First-principles data

At the r2SCAN level, tetragonal Y$_{3}$Au$_{2}$Si [P4/mmm, #123] (with the lattice vectors of Y$_{3}$Au$_{2}$Ga) shows a c-axis resistivity–mean free path product of 25.09 10⁻¹⁶ Ω m². At the r2SCAN level, rhombohedral Ca$_{3}$MnNb$_{3}$N$_{8}$ [R$\bar{3}$m, #166] shows a formation enthalpy of -1.17 eV atom⁻¹. According to HSE06, Na2SrPbBr6 [R3] has a softest optical mode frequency at q = 0 (negative if unstable) of 45.42 cm^-1. At the r2SCAN level, hexagonal ZrTiB$_{4}$ [P6/mmm, #191] shows a bare plasma frequency ω$_{pl}$ of 4.08 eV, a root-mean-square Fermi velocity of 7.44 ×10⁵ m/s, a ρ$_{0}$ × λ of 23.1 ×10⁻¹⁶ Ω m², a lowest plasma frequency ω$_{p}$ of 3.77 eV, a largest intraband plasma frequency of 4.23 eV and a ρ × λ (best axis) of 21.0 ×10⁻¹⁶ Ω m². According to r²SCAN+U, orthorhombic CoP$_{3}$O$_{9}$ [Pccn, #56] has a magnetic moment per atom of 0.00 μB/atom. At the r²SCAN+rVV10 shifted to the HSE06 gap level, monoclinic Sr$_{2}$PtBr$_{8}$ [C2/m, #12] shows a refractive index n (λ → ∞) of 2.06, a clamped-ion dielectric permittivity ε(∞) of 4.25, a refractive index at 589 nm of 2.27, a double refraction at long wavelengths of 0.092, a double refraction for 589 nm light of 0.216 and a direct absorption edge (α = 1 μm⁻¹) of 2.42 eV. At the r²SCAN+rVV10 level, rhombohedral KAg$_{2}$InCl$_{6}$ [R3, #146] shows an electron occupation of the 5p subshell per indium atom of 1.4, an electron occupation of the 3p subshell per chlorine atom of 5.5 and a barycentre of the filled part of the Cl 3p band referenced to the valence band edge E$_{v}$ of -2.84 eV. At the r²SCAN+rVV10 shifted to the HSE06 gap level, monoclinic C$_{8}$H$_{16}$Cl$_{2}$O$_{2}$Pt [C2/c, #15] shows a direct absorption edge (α = 1 μm⁻¹) of 4.38 eV, a calculated offset of the absorption onset above the band gap of 0.04 eV, a direct absorption edge (α = 10 μm⁻¹) of 4.62 eV, an absorption coefficient at 589 nm from direct transitions of 0.00 per μm and an ideal solar cell efficiency η (thickness L = 0.5 μm, direct absorption) of 0.0 %. According to r²SCAN with HSE06 band edges, interstitial Al in Al3BC3 [P63cm] (in the growth that favours it most) has a defect formation energy ΔH$_{D}$,q (q = +3, E$_{F}$ = E$_{V}$) of 0.62 eV, a defect formation energy ΔH$_{D}$,q (q = +2, E$_{F}$ = E$_{V}$) of 2.08 eV, a defect formation energy ΔH$_{D}$,q (q = 0, E$_{F}$ = E$_{V}$) of 4.93 eV, a defect formation energy ΔH$_{D}$,q (q = -1, E$_{F}$ = E$_{V}$) of 6.78 eV, a defect formation energy ΔH$_{D}$,q (q = -2, E$_{F}$ = E$_{V}$) of 9.04 eV and a defect formation energy ΔH$_{D}$,q (q = -3, E$_{F}$ = E$_{V}$) of 11.72 eV. At the r2SCAN level, La2Pt3Ge [Fmmm] shows a closest Pt–Ge contact distance of 2.45 Å and a closest La–Pt contact distance of 3.22 Å. At the r²SCAN+SOC level, LaInSiSn [Pmmm] (on the lattice of LaInGaSn) (remark: doubtful) shows an average Fermi velocity of 7.268 10⁵ m/s. At the r²SCAN+U level, triclinic Cu$_{2}$MgMn$_{4}$(PO$_{4}$)$_{6}$ [P1, #1] shows an elastic tensor component C$_{44}$ of 53.6 GPa, an elastic tensor component C$_{55}$ of 40.3 GPa, an elastic tensor component C$_{66}$ of 52.3 GPa, an elastic tensor component C$_{14}$ of 11.2 GPa, an elastic tensor component C$_{15}$ of 4.1 GPa and an elastic tensor component C$_{16}$ of 12.2 GPa. At the r2SCAN level, trigonal Mg$_{2}$Ti [P$\bar{3}$m1, #164] shows a magnetic moment per atom of 0.00 μB/atom. According to r2SCAN, tetragonal Sc$_{5}$ZrAu$_{4}$ [P4/mmm, #123] has a Sc 3d projected DOS at the Fermi level (states/eV per Sc atom) of 0.77, a Zr 4d projected DOS at the Fermi level (states/eV per Zr atom) of 1.26 and an Au 5d projected DOS at the Fermi level (states/eV per Au atom) of 0.084. At the rVV10 level, monoclinic MnVSe$_{3}$ [P2$_{1}$/m, #11] shows a density of states N(E) averaged over approximately E$_{F}$ ± 0.2 eV of 0.560 states/eV per atom and a largest single-site spin moment (m$_{max}$) of 3.042 μ_B. According to r2SCAN, tolovkite (IrSbS) has a one-dimensional rms displacement of Ir atoms at 298 K of 0.053 Å, a one-dimensional rms displacement of Sb atoms at 298 K of 0.057 Å and a one-dimensional rms displacement of S atoms at 298 K of 0.062 Å.